Computed values

compound & symmetry & theory & remark & E_f [eV/atom] \\
\hline
Au2 Sr1 & Fd-3m & MS-PBEl & - & -0.60 \\
Cd2 Cu1 Ir4 Mn1 & P4/mmm & r2SCAN & - & 0.17 \\
Fe1 Ni3 & Pmmm & r2SCAN & - & -0.07 \\
B4 Cr1 Cu1 Nb4 & P4/m & LDA & - & -0.62 \\
Mo3 Se6 Ta1 Te2 & Cm & r2SCAN-L & doubtful: it includes the strain energy of another functional's geometry & -0.62 \\
N2 Si1 Sr1 & I-42d & HSE06 & - & -1.18 \\
CsAsH2 & Cm & HSE06 & - & -0.27 \\
Au1 Hf1 Sc1 Zn1 & P4mm & PET-OMAD-S (machine-learned potential) & - & -0.48 \\